Compound & Space group & System & Theory & Mean lattice thermal conductivity in r2SCAN with dispersion forces at 300 K [W/(m K)] & Lattice thermal conductivity in its worst direction at 300 K by the Boltzmann equation in r2SCAN [W/(m K)] & Ratio of the best direction's lattice thermal conductivity to the worst's at 300 K by the Boltzmann equation in r2SCAN & Mean width of the phonons, as a share of their frequency, at 300 K by the Boltzmann equation in r2SCAN [%] & Share of the lattice thermal conductivity that is tunnelling between modes at 300 K by the Boltzmann equation in r2SCAN [%] \\
\hline
Cs2TlInSb2 & P-1 & temperature: 300 & Boltzmann equation in r2SCAN+rVV10 & 0.58 & 0.50 & 1.36 & 2.93 & 13.76 \\
Tl2BaTe2 & R-3m & temperature: 300 & Boltzmann equation in r2SCAN+rVV10 & 1.13 & 1.02 & 1.16 & 3.70 & 12.00 \\
Cs6BeBi2Te & R-3m & temperature: 300 & Boltzmann equation in r2SCAN+rVV10 & 0.49 & 0.43 & 1.22 & 4.30 & 14.51 \\